Compound, Space group, Functional, Result
K2TeI2Cl4, Pnnm, r2SCAN+rVV10, cell volume V (18 atoms) 672.8 Å³
Fe₂Ni₃, "Immm, orthorhombic", EAM (force field), cell volume V 112.1 Å³; number of formula units Z 2; volume per atom 11.21 Å³
HfNbSnS₆, "Cm, monoclinic", rev-vdW-DF2, cell volume V 388.5 Å³; number of atoms in the cell 18; volume per atom 21.58 Å³
WNb2Co, R-3m, PET-OMat-S (machine-learned potential), "cell volume V (hexagonal axes, 12 atoms) 193.4 Å³"
YV₄Al₈, "I4/mmm, tetragonal", PBE, cell volume V (26 atoms) 432.6 Å³
Sb4S3Te3, C2/m, LDA, cell volume V 558.6 Å³; number of formula units Z 2
Cd₄Hg₂Se₄TeS, "Cm, monoclinic", HSE12, cell volume V 704.3 Å³; number of atoms in the cell 24
Ti₂Nb₅Ru, "Pbam, orthorhombic", r2SCAN, cell volume V 272.5 Å³; number of atoms in the cell 16
In₂TiO₅, "Pnma, orthorhombic", r2SCANh, cell volume V (32 atoms) 377.0 Å³
CoNiGeSi, "P4mm, tetragonal", LDA, cell volume V 46.34 Å³; number of formula units Z 1
Cu₂ZnZrSe₄, "Ama2, orthorhombic", PBEsol, cell volume V 664.7 Å³; number of formula units Z 4
simple cubic Ge, Pm-3m, PBEsol, cell volume V 18.99 Å³; number of atoms in the cell 1; volume per atom 18.99 Å³